Computed values

RPBE gives the (0001) surface of Ti3As4Se2S4 (P-3m1) a DFT (RPBE) adsorption energy for H* of 0.25 eV. RPBE predicts that the Co2GaGe2(0001) surface (P-3m1, No. 164) has a DFT (RPBE) adsorption energy for H* of 0.08 eV, a DFT (RPBE) adsorption energy for S* of -0.61 eV and a difference in energy of adsorption (H minus S) at the GGA-RPBE level of 0.69 eV. RPBE predicts that the AcNiBC(001) surface (P4/nmm, No. 129) has a DFT (RPBE) adsorption energy for H* of -0.20 eV. RPBE gives the (10-10) surface of HfMnAs2 (P-3m1) a DFT (RPBE) adsorption energy for H* of -0.09 eV.